Sr2MnCu3Ge4 (P-4m2); r²SCAN; resistivity times mean free path along worst axis: 248 ×10⁻¹⁶ Ω m²
Ca1 Sn6 Sr1 (R3̄m, No. 166); r²SCAN; resistivity times mean free path along worst axis: 30.1 ×10⁻¹⁶ Ω m²
In1 Mo6 Te6 (C2/m, No. 12); r2SCAN+rVV10; resistivity times mean free path along worst axis: 399 ×10⁻¹⁶ Ω m²
As3 Ca2 Hf1 Pt7 (I4̄m2, No. 119); r²SCAN; resistivity times mean free path along worst axis: 44.8 ×10⁻¹⁶ Ω m²
Zn3 Zr1 (Pmmn, No. 59); r²SCAN; resistivity times mean free path along worst axis: 18.8 ×10⁻¹⁶ Ω m²
Ni2 Sc2 Zn1 (C2/c, No. 15); r²SCAN; resistivity times mean free path along worst axis: 22.5 ×10⁻¹⁶ Ω m²
Zr2Pt4Zn3 (C2/m); r²SCAN; resistivity times mean free path along worst axis: 39.1 ×10⁻¹⁶ Ω m²
La2YPt (Pnma); r²SCAN; resistivity times mean free path along worst axis: 32.1 ×10⁻¹⁶ Ω m²; spin polarisation of current: -6 %
Sb1 Sn3 V12 (Pmmm, No. 47); r²SCAN; resistivity times mean free path along worst axis: 53.9 ×10⁻¹⁶ Ω m²
Fe1 Ir4 P3 Y2 (P4̄m2, No. 115); r²SCAN; resistivity times mean free path along worst axis: 276 ×10⁻¹⁶ Ω m²
Ca1 Pd1 Sr1 (P2₁/m, No. 11); r2SCAN+rVV10; resistivity times mean free path along worst axis: 35.4 ×10⁻¹⁶ Ω m²; spin polarisation of current: -3 %
Al2 Ni2 Y1 (P4/nmm, No. 129); r²SCAN; resistivity times mean free path along worst axis: 22.4 ×10⁻¹⁶ Ω m²
Al1 Cu2 Sc6 (Immm, No. 71); r²SCAN; resistivity times mean free path along worst axis: 44.6 ×10⁻¹⁶ Ω m²; spin polarisation of current: 11 %
Sr2Ni4Ga3 (Cmce); r²SCAN; resistivity times mean free path along worst axis: 20.9 ×10⁻¹⁶ Ω m²
Mg1 Mn1 Pt6 (P4/mmm, No. 123); r²SCAN; resistivity times mean free path along worst axis: 8.20 ×10⁻¹⁶ Ω m²; spin polarisation of current: 3 %
monoclinic TaNi₃; r²SCAN; resistivity times mean free path along worst axis: 35.1 ×10⁻¹⁶ Ω m²